DFT results

Hf2ZrS4Se2 (space group P1, #1), Ti_Zr, 1 in 4
functional: r2SCAN+D3(BJ)
ΔE_sub: 1.01 eV

L12 TiAl3 (space group Pm-3m), Cd substituting for Ti, 1 in 8
functional: BEEF-vdW
ΔE_sub: 2.83 eV

digallium pentatelluride (Ga2Te5) (space group I4/m, #87), W_Te (4-fold site), 1 in 20
functional: GGA-PBEsol
ΔE_sub: 3.54 eV

Ti2Rh6B (titanium rhodium boride) (space group Fm-3m, #225), Ta_Ti, 1 in 8
functional: SevenNet-0 (machine-learned potential)
ΔE_sub: 0.19 eV

HfNbTi3C5 (hafnium niobium titanium carbide) (space group R3m, #160), W_Ti (site 3 of 3), 1 in 12
functional: r2SCAN+SOC
remark: doubtful: it includes the strain energy of another functional's geometry
ΔE_sub: 1.85 eV

Ga5Al3P3As5 (space group P3m1), In substituting for Ga (site 1 of 5), 1 in 15
functional: r2SCAN+D3(BJ)
ΔE_sub: 0.19 eV

Ti-Ni-Ag compound TiNiAg (space group I4mm, #107), Zn_Ni, 1 in 9
functional: r²SCAN
ΔE_sub: 0.44 eV

Ga6AlAs4Sb3 (space group Cm), Se substituting for Sb (site 3 of 3), 1 in 9
functional: r2SCAN+SOC
remark: doubtful: it includes the strain energy of another functional's geometry
ΔE_sub: -0.12 eV

Mg2Fe3Sn (space group R-3m), Pb substituting for Mg, 1 in 8
functional: r²SCAN
remark: doubtful: it includes the strain energy of another functional's geometry
ΔE_sub: 0.76 eV

La-Y-Al compound LaYAl2 (space group P4/mmm, #123), Cd_Al, 1 in 16
functional: PET-OMat-S (machine-learned potential)
ΔE_sub: 0.11 eV

CsSrCO3F (space group Amm2, #38), La_Sr, 1 in 4
functional: HSE
remark: doubtful: it includes the strain energy of another functional's geometry
ΔE_sub: 1.97 eV

L12 Pd3Sn (space group Pm-3m), Rh substituting for Pd, 1 in 24
functional: PET-OMAD-S (machine-learned potential)
ΔE_sub: 0.42 eV

La-Cu-Al compound La3Cu4Al4 (space group I-42m, #121), Ni_Cu, 1 in 12
functional: DFT-LDA
remark: doubtful: it includes the strain energy of another functional's geometry
ΔE_sub: -0.11 eV

InGa5Sb6 (indium gallium antimonide) (space group R3, #146), Se_Sb (site 4 of 4), 1 in 24
functional: HSE
remark: doubtful: it includes the strain energy of another functional's geometry
ΔE_sub: 0.32 eV

Ti2Pd3In (space group P-3m1), Zr substituting for Ti (next to 3 In, 8 Pd and 3 Ti), 1 in 12
functional: DFT-LDA
remark: doubtful: it includes the strain energy of another functional's geometry
ΔE_sub: -0.27 eV

Hf2PtS6 (hafnium platinum sulfide) (space group P-3m1, #164), P_S (site 3 of 3), 1 in 24
functional: optB86b-vdW
remark: doubtful: it includes the strain energy of another functional's geometry
ΔE_sub: 2.69 eV

Au-In-Sn compound Au5In9Sn (space group Cm, #8), Zn_Au (site 1 of 5), 1 in 15
functional: GGA-PBEsol
ΔE_sub: 0.86 eV

TaW2MoN4 (tantalum tungsten molybdenum nitride) (space group P-6m2, #187), C_N (next to 3 Mo and 3 W), 1 in 16
functional: HSE
remark: doubtful: it includes the strain energy of another functional's geometry
ΔE_sub: -0.06 eV

L10 VIr (space group P4/mmm), Zn substituting for Ir, 1 in 16
functional: r²SCAN
ΔE_sub: 0.70 eV

NaBiZr2O6 (space group R3), S substituting for O (4-fold site), 1 in 18
functional: MACE-MPA-0 (machine-learned potential)
ΔE_sub: 2.96 eV

Ba-Sr-Zn compound BaSr4Zn (space group P4/mmm, #123), Al_Zn, 1 in 4
functional: MACE-MPA-0 (machine-learned potential)
ΔE_sub: 0.15 eV

Pt-Zn-Ga compound Pt2ZnGa2 (space group P-3m1, #164), Cu_Zn, 1 in 6
functional: PET-OMAD-S (machine-learned potential)
ΔE_sub: 0.60 eV

Sb4O5Cl2 (space group P2_1/c, #14), Se_Cl, 1 in 8
functional: HSE
ΔE_sub: 2.50 eV

LiBa5Nb4O15 (space group R-3m), Sb substituting for Nb (3-fold site), 1 in 4
functional: r²SCAN
ΔE_sub: 5.31 eV

CdI2-type SiS2 (space group P-3m1), Mn substituting for Si, 1 in 9
functional: DFT-LDA
remark: doubtful: it includes the strain energy of another functional's geometry
ΔE_sub: 0.35 eV

pentamolybdenum trisilicide (Mo5Si3) (space group C2/c, #15), Zr_Mo (6-fold site), 1 in 20
functional: GGA-PBEsol
ΔE_sub: 0.09 eV

Sc-Ta-Ru-Fe compound ScTaRuFe (space group F-43m, #216), Nb_Ta, 1 in 8
functional: r²SCAN
ΔE_sub: 0.27 eV

Ti-Nb-Co-Al compound TiNbCo4Al2 (space group P-4m2, #115), Ta_Nb, 1 in 4
functional: r²SCAN
ΔE_sub: -0.14 eV

In2Al2PSb3 (space group Pm, #6), Ge_Sb (site 1 of 3), 1 in 12
functional: PET-OMat-S (machine-learned potential)
ΔE_sub: 0.39 eV

Ba-Mg-Ga compound BaMgGa (space group P4/nmm, #129), In_Mg, 1 in 8
functional: vdW-DF
remark: doubtful: it includes the strain energy of another functional's geometry
ΔE_sub: -0.33 eV

Ga4AlAs5 (gallium aluminum arsenide) (space group I-4m2, #119), Te_As (site 1 of 3), 1 in 15
functional: r²SCAN
ΔE_sub: 1.46 eV

CuAl2O4 (space group I41/amd), C substituting for Al, 1 in 8
functional: r²SCAN
remark: doubtful: it includes the strain energy of another functional's geometry
ΔE_sub: 6.95 eV